Simulation summary

We ran r²SCAN on La6UO12 in R-3 (at 600 K) and found that its lattice thermal conductivity along the a axis is 2.3 W/m-K, its lattice contribution to the b-axis thermal conductivity is 2.3 W/m-K and its κ_lat (c axis) is 2.7 W/m-K.

When a V_Ni⁰ center in LaNi2P2 in I4/mmm (Ni-rich) is calculated with r²SCAN, the energy of formation is 1.08 eV.